GGA-PBEsol gives AgLiSe in Cmme, orthorhombic (in the unit cell of LiAgS) (remark: without LO-TO splitting) a highest zone-center phonon frequency of 467 cm⁻¹.
PET-MAD-S 1.6 (machine-learned potential) predicts that B4NP2As in P3m1, trigonal (remark: without LO-TO splitting) has a highest zone-center phonon frequency of 948 cm⁻¹.
r²SCAN gives V2PdBaO8 in P-3, trigonal (remark: without LO-TO splitting) a highest zone-center phonon frequency of 943 cm⁻¹.
SevenNet-0 (machine-learned potential) gives TiAl (titanium monoaluminide) in Fd-3m, cubic (remark: without LO-TO splitting) a highest zone-center phonon frequency of 237 cm⁻¹.